Simulation summary

Compound  Symmetry  Theory  Result
BiCrHfO6  No. 102  r2SCAN+U  electrons per atom (filled shells, Hf 5d) 1.6; band centre from the valence band top (filled shells, Hf 5d) -3.87 eV; electrons per atom (filled shells, O 2p) 5.0; band centre from the valence band top (filled shells, O 2p) -2.98 eV
12R-Ba4CeMn3O12  -  r2SCAN+U and HSE06  static dielectric constant 23